Within r2SCAN+rVV10, C2/m SrBi2O4(100) on Pm-3m CsPbBr3(110) is found to have a work of separation of 0.235 J/m², a shortest distance across of 2.75 Å and an interface dipole of -1.17 eV.
Within r²SCAN, rock-salt CeTe is found to have a density of 6.64 g/cm³ and a cohesive energy of 4.84 eV/atom.
Within vdW-DF2, BaV$_2$PdO$_8$ (P-3, #147) is found to have a bulk modulus of 41 GPa.
Within r2SCAN+rVV10, Zn(BF$_4$)$_2$ (C2/c, #15) (remark: without LO-TO splitting) is found to have a highest zone-center phonon frequency of 1262 cm⁻¹.
Within BEEF-vdW, on RPBE's structures, a W$_7$Mo(01-12) slab (R-3m, #166) (slab: large) is found to have an adsorption energy of H2O by BEEF-vdW of -0.51 eV, an adsorption energy of NH3 by BEEF-vdW of -0.93 eV and an adsorption energy of H2O less that of NH3 by BEEF-vdW of 0.42 eV.
Within r²SCAN, Nb14PdPt (Cmmm) is found to have a plasma frequency of 4.88 eV, a rms Fermi velocity of 4.16 ×10⁵ m/s, a resistivity times mean free path of 9.49 ×10⁻¹⁶ Ω m², a lowest plasma frequency of 4.04 eV, a highest plasma frequency of 5.51 eV and a resistivity times mean free path along best axis of 7.55 ×10⁻¹⁶ Ω m².
scheelite-type LaAsO$_4$ (T = 600 K) was studied in r²SCAN, where its frequency below which heat is carried (50%) equals 69 cm-1 and its frequency below which heat is carried (90%) equals 216 cm-1.
Fm-3m Ag(100) on Pm-3m KTaO3(100) was studied in r2SCAN+rVV10 (remark: this method failed a lab check: work of separation), where its work of separation equals 0.386 J/m².
Within r2SCAN + SOC, TiFe$_5$Al$_4$ (P4/mmm, #123) is found to have a magnetic anisotropy constant of 0.85 MJ/m³ and a magnetic anisotropy energy of 0.22 meV per magnetic atom.
an InGa$_2$AlO$_6$(1 1 0) slab (C2/c, #15) was studied in PBEsol, where its surface energy equals 1.03 J/m².
Be on Al's site next to C on N's site in wurtzite AlN (P63mc) was studied in PBE0 (remark: Be_Al–C_N(+4) may not be converged), where its transition level above valence band (+4/0) equals 1.42 eV.
V4GaSnC2 (P-6m2) was studied in PET-MAD-S 1.6 (machine-learned potential), where its lowest optical phonon at the zone centre (negative if imaginary) equals 88.62 cm⁻¹.
Ba$_3$Au$_4$Sb$_4$ (Immm, #71) was studied in r2SCAN+rVV10, where its nearest neighbours (Au–Au) equals 2.72 Å, its nearest neighbours (Au–Sb) equals 2.72 Å, its nearest neighbours (Ba–Au) equals 3.63 Å and its nearest neighbours (Ba–Sb) equals 3.63 Å.
Within r2SCAN+U+rVV10, MnFeCl$_5$ (C2/c, #15) is found to have an effective density of valence states at 300 K of 2.1e+19 per cm³, a distance to the next valence band of its spin of 0.72 eV and a distance to the valence top of the other spin of 1.13 eV.
Within HSE06, SrIr$_2$Si$_2$ (Fddd, #70) is found to have a calculated band gap of 0.00 eV.
KVO2(OH)2 (Fdd2) was studied in GW (G0W0 from r2SCAN), where its calculated band gap equals 6.99 eV.
Within r2SCAN shifted to the HSE06 gap, CuScSnS$_3$ (P2$_1$/m, #11) is found to have a refractive index at long wavelengths of 3.01, an electronic permittivity of 9.05, a refractive index at 589 nm of 3.44, a birefringence at long wavelengths of 0.090, a birefringence at 589 nm of 0.135 and an onset of direct absorption at 1 per μm of 2.29 eV.
Within r²SCAN, NbMnSi (Pnma, #62) is found to have a site moments (Nb) of -0.20 μB, a site moments (Mn) of 2.39 μB and a site moments (Si) of -0.05 μB.
Within PBEsol, Bi substituting for S in CsGdS2 (P63/mmc) (1 in 16) (remark: doubtful: the run may have ended in a false, metastable or unconverged electronic or spin state) is found to have a net spin moment of the cell of 56.56 μB.
Sr$_3$Al$_2$N$_4$ (C2/c, #15) was studied in r²SCAN, where its nearest neighbours (Al–N) equals 1.91 Å and its nearest neighbours (Sr–N) equals 2.58 Å.
Within r2SCAN+rVV10, Na$_2$Cd$_3$S$_6$ (P1, #1) is found to have a formation energy of -0.74 eV per atom.
Within r2SCAN+rVV10, Rb$_2$PuCl$_6$ (P6$_3$mc, #186) is found to have a net magnetic moment of 0.44 μB per atom.
Within r²SCAN, W$_2$Co$_3$P (P6$_3$/mmc, #194) is found to have a unscreened plasma energy of free electrons of 3.11 eV, a least unscreened plasma energy over polarisations of 2.92 eV, a sunlight absorbed by an opaque piece of 40 %, a daylight through a 10 nm film of 17 %, a width of hyperbolic range of 0.00 eV and a mean interband ε2 from 800 to 2500 nm of 52.
Be incorporated on the B sublattice (Be$_{\mathrm{B}}$) in Al$_4$B$_6$O$_{15}$ (R3, #146) (Wyckoff 9b, (x, y, z) = (0.18, 0.04, 0.31)) was studied in r2SCAN with HSE06 band edges (remark: further charges may be stable), where its zero phonon line (electron capture at charge 0) equals 5.29 eV, its relaxation energy (electron capture at charge 0) equals 1.42 eV, its mean phonon energy (electron capture at charge 0) equals 95 meV, its lower bound on the Huang Rhys factor (electron capture at charge 0) equals 14.9, its classical barrier to nonradiative capture (electron capture at charge 0) equals 2.64 eV and its emission peak if radiative (electron capture at charge 0) equals 3.87 eV.